First-principles data

compound  symmetry  system  method  result
LiH3N3C3Se3Cl  R3m  at 8 GPa  rev-vdW-DF2  volume 14.3 Å³ per atom
Al2SnTe(110) surface  I-42d, #122  terminated by Al2SnTe over Al2SnTe, from the bulk band edges  r2SCAN+rVV10  surface ionization energy 4.90 eV
C13H12BrF3O2  P21, #4  -  r2SCAN+rVV10  electrons per atom (filled shells, Br 4p) 5.0; band centre from the valence band top (filled shells, Br 4p) -2.26 eV; electrons per atom (filled shells, F 2p) 5.1; band centre from the valence band top (filled shells, F 2p) -6.57 eV
AgCuLaZn3  P-6m2, #187  -  r²SCAN  volume 18.1 Å³ per atom
PtRh3Zr4  Pm, #6  -  r²SCAN  interband ε2 (0.5 eV) 65; interband ε2 (0.75 eV) 46; interband ε2 (1 eV) 33; interband ε2 (1.25 eV) 25; interband ε2 (1.5 eV) 23; interband ε2 (2 eV) 21
ruthenium (Ru)  Fmm2, #42  -  r²SCAN  nearest neighbours (Ru–Ru) 2.59 Å
Pd2Pt3Zn2  C2/m  -  r²SCAN  nearest neighbours (Pt–Zn) 2.64 Å; nearest neighbours (Pd–Zn) 2.66 Å
C24H32Cl2N8O2Pt  P-1  -  r2SCAN+rVV10  energy above hull 264 meV/atom; cohesive energy 4.62 eV/atom; density 1.81 g/cm³; formation energy with spin-orbit coupling -0.088 eV/atom